First-principles data

r²SCAN gives RbK2PaF8 [I-4m2] a Vzz(F) of 5.05 ×10²¹ V/m² and an EFG asymmetry (F) of 0.09.